Computed values

At the r2SCAN meta-GGA level, a Ni₃Pt(110) slab in Pmmm, No. 47 (Ni₃Pt-terminated, with Ni₃Pt beneath) shows a mean in-plane tensile surface stress of 2.3 N/m.

At the r²SCAN+rVV10 level, C₂₂H₂₄N₄NiO₈ in P1̄, No. 2 shows an average electron effective mass of 12.00 m_0.